DFT results

## tetragonal Al1 Ca1 La2 O1 (space group P4/mmm)
r2SCAN meta-GGA results
shortest Ca–O distance: 2.40 angstrom
shortest La–O distance: 2.53 angstrom
shortest La–Al distance: 3.49 angstrom

## rhombohedral Bi1 Ca3 O14 Ru4 (space group R-3m)
r2SCAN meta-GGA results
shortest Ru–O distance: 1.94 angstrom
shortest Bi–O distance: 2.16 angstrom
shortest Ca–O distance: 2.22 angstrom

## tetragonal Al2 Cu1 Pd6 (space group P4$_{2}$/mnm)
r2SCAN meta-GGA results
shortest Pd–Cu distance: 2.52 angstrom
shortest Pd–Al distance: 2.59 angstrom

## Sr2RuN2 (space group I4/mmm)
r2SCAN meta-GGA results
shortest Ru–N distance: 1.82 angstrom
shortest Sr–N distance: 2.70 angstrom